{"compound": "orthorhombic chromium monoselenide", "space_group": "#63", "method": "HSE06", "remark": "another spin order may be lower", "total spin moment [μB/formula unit]": 4.0}
{"compound": "awaruite (Ni3Fe)", "method": "r2SCAN", "net moment per formula unit [μB]": 5.22}
{"compound": "monoclinic Na3AgBi2O6", "space_group": "#5", "method": "HSE06", "total spin moment [μB per formula unit]": 0.00}
{"compound": "1T-titanium(IV) telluride", "method": "HSE06", "magnetic moment per formula unit [μB]": 0.00}
{"compound": "monoclinic RbTcBr5", "space_group": "#15", "method": "r²SCAN+rVV10", "net moment [μB/formula unit]": 0.00}
{"compound": "triclinic Cs4Cd6S9", "space_group": "#1", "method": "r2SCAN", "magnetic moment [μB/formula unit]": 0.00}
{"compound": "K2NiF4-type Sr2HfO4", "method": "PBE0", "total magnetic moment [μB/formula unit]": 0.00}
{"compound": "monoclinic BaRhSn", "space_group": "#14", "method": "r2SCAN", "total magnetic moment [μB/formula unit]": 0.00}
{"compound": "tetragonal MoCoPt6", "space_group": "#123", "method": "PBEsol", "remark": "not the ground state", "magnetic moment per formula unit [μB]": 0.00}
{"compound": "rhombohedral Ti3VS6", "space_group": "#148", "method": "HSE06", "remark": "other calculations of this phase find no net moment", "total spin moment [μB per formula unit]": 1.97}
{"compound": "K3Cu2PuCl9", "space_group": "C2/m", "method": "r²SCAN+U+rVV10", "magnetic moment [μB per formula unit]": 4.00}
{"compound": "monoclinic ScV2O6", "space_group": "#8", "method": "r²SCAN+U", "net magnetisation per formula unit [Bohr magnetons]": 0.00}